First-principles data

Pt2CuZn4 (space group P21/c) was studied in r²SCAN, where its DOS at E<sub>F</sub> with SOC equals 0.26 per eV per atom and its cohesive energy E<sub>c</sub> including the spin-orbit interaction equals 3.20 eV per atom.
Within r²SCAN, HoAuIn (space group P-62m) is found to have a DOS at E<sub>F</sub> with SOC of 0.31 per eV per atom.
CuAmOTe (space group P4/nmm) was studied in r²SCAN, where its DOS at E<sub>F</sub> with SOC equals 0.72 per eV per atom.
Ta<sub>4</sub>Mo<sub>3</sub> (space group R-3m) was studied in r²SCAN, where its DOS at E<sub>F</sub> with SOC equals 0.69 per eV per atom.